DFT results

When rhombohedral SrNiSb2O6 [R3] is calculated with r²SCAN, the volume of the unit cell (hexagonal axes) is 436.4 Å³, the number of atoms in the cell is 30 and the volume per atom is 14.54 Å³.

We ran MACE-MPA-0 (machine-learned potential) on wurtzite InP [P63mc] and found that its unit cell volume (Z = 2) is 106.7 Å³.

When monoclinic Sr4Cd2Bi3Sb [Cm] is calculated with HSE, the unit cell volume (20 atoms) is 704.4 Å³.

When trigonal Ge3SeTe2 [P-3m1] is calculated with r²SCAN, the unit cell volume is 150.2 Å³ and the number of formula units Z is 1.

When rhombohedral CdMg3STe3 [R3m] is calculated with PBEsol+U+SOC, the unit cell volume (hexagonal axes) is 733.9 Å³ and the number of atoms in the cell is 24.

When monoclinic ScCrF5 [C2/c] is calculated with r²SCAN, the unit cell volume (Z = 4) is 414.7 Å³.

When tetragonal NiCu4Al2 [I4mm] is calculated with MACE-MPA-0 (machine-learned potential), the cell volume V (Z = 2) is 178.4 Å³ and the volume per atom is 12.74 Å³.

We ran r²SCAN on orthorhombic CoTe2 [Pnnm] and found that its cell volume V is 134.2 Å³, its number of atoms in the cell is 6 and its volume per atom is 22.37 Å³.

When monoclinic In2Ga2AsP2Sb [P2] is calculated with r²SCAN, the volume of the unit cell (8 atoms) is 205.3 Å³.

We ran HSE on orthorhombic InGa2P2As [Imm2] and found that its unit cell volume (Z = 2) is 274.9 Å³.

When hexagonal NaAgLiSb [P63mc] is calculated with HSE, the cell volume V is 177.0 Å³ and the number of atoms in the cell is 8.

We ran r2SCAN+rVV10 on monoclinic diiron boride [C2/m] and found that its cell volume (12 atoms) is 110.8 Å³.

When hexagonal Zr6PtBi2 [P-62m] is calculated with SevenNet-l3i5 (machine-learned potential), the unit cell volume (9 atoms) is 207.5 Å³ and the volume per atom is 23.06 Å³.

We ran GGA-PBEsol on orthorhombic InAl3As4 [Amm2] and found that its unit cell volume is 386.2 Å³, its number of atoms in the cell is 16 and its volume per atom is 24.14 Å³.

We ran HSE on LaGaSe2 [P21] and found that its unit cell volume is 200.3 Å³ and its number of atoms in the cell is 8.

When orthorhombic thallium lead iodide [Cmcm] is calculated with vdW-DF-cx, the conventional cell volume (20 atoms) is 799.4 Å³.

We ran r²SCAN on W10O29 [P2/m] and found that its unit-cell volume (Z = 2) is 1078 Å³.

When tetragonal RhAlCu4 [P4/mmm] is calculated with r²SCAN, the unit-cell volume (6 atoms) is 73.45 Å³.

We ran r²SCAN on orthorhombic hafnium carbodiimide [Pbcn] and found that its volume of the conventional unit cell is 452.2 Å³ and its number of formula units Z is 4.

When hawleyite (cadmium sulphide) is calculated with GGA-PBEsol, the unit cell volume (8 atoms) is 198.6 Å³ and the volume per atom is 24.83 Å³.

We ran mBEEF on tetragonal LuNi2Ge2 [I4/mmm] and found that its conventional cell volume is 151.3 Å³ and its number of atoms in the cell is 10.

We ran HSEsol on orthorhombic HfSi3CGe3 [Pmm2] and found that its unit cell volume (Z = 1) is 153.7 Å³.

When orthorhombic B3Al4As6P [Imm2] is calculated with r²SCAN, the volume of the conventional unit cell is 515.0 Å³ and the number of atoms in the cell is 28.

When orthorhombic YCrMoN4 [Pmc21] is calculated with r²SCAN, the cell volume is 356.7 Å³ and the number of atoms in the cell is 28.

When cubic Fr2PuI6 [Fm-3m] is calculated with r2SCAN+rVV10, the unit cell volume is 1656 Å³, the number of atoms in the cell is 36 and the volume per atom is 45.99 Å³.

We ran PET-OMAD-S (machine-learned potential) on tetragonal Li2ClBr [P-4m2] and found that its unit cell volume is 88.71 Å³ and its number of formula units Z is 1.

We ran BEEF-vdW on tetragonal tungsten bronze K2LaNb5O15 [P4/mbm] and found that its cell volume V (Z = 2) is 642.0 Å³.

When tetragonal Cs4KCuO2S [P4/mmm] is calculated with SevenNet-l3i5 (machine-learned potential), the unit cell volume is 314.3 Å³, the number of formula units Z is 1 and the volume per atom is 34.92 Å³.

We ran r2SCAN+rVV10 on tetragonal RaPdH2 [P4/mmm] and found that its unit-cell volume is 64.56 Å³ and its number of atoms in the cell is 4.

When orthorhombic Lu2ZnGe2 [Immm] is calculated with HSE12s+SOC, the unit cell volume is 203.3 Å³ and the number of atoms in the cell is 10.

We ran r²SCAN on cubic Co20Ga3B6 [Fm-3m] and found that its volume of the unit cell (Z = 4) is 1131 Å³.

When monoclinic CdHgBi2As2 [Pm] is calculated with HSE, the unit cell volume is 165.2 Å³ and the number of atoms in the cell is 6.